Calculated properties

LAK gives NbPO5 (space group C2/c) a unit cell volume of 354.0 Å³ and a number of formula units Z of 4. PET-OMat-S (machine-learned potential) gives MnVSb2 (space group P-3m1) a unit cell volume (Z = 1) of 82.10 Å³. RPBE predicts that Au (space group Im-3m) has a unit cell volume (2 atoms) of 37.07 Å³. PBE predicts that RuSi2 (space group Fm-3m) has a conventional cell volume of 184.0 Å³ and a number of formula units Z of 4. r2SCAN predicts that Be2HgZnS4 (space group Cm) has a unit cell volume of 293.6 Å³, a number of formula units Z of 2 and a volume per atom of 18.35 Å³. PBE predicts that GaAlSb2 (space group P3m1) has a conventional cell volume of 120.5 Å³ and a number of formula units Z of 1. r2SCANh predicts that BeGa23Nb5PO48 (space group Cm) has a cell volume V of 1725 Å³ and a number of formula units Z of 2. r2SCAN predicts that Na4OBr2 (space group I4/mmm) has a unit cell volume of 298.6 Å³, a number of formula units Z of 2 and a volume per atom of 21.33 Å³.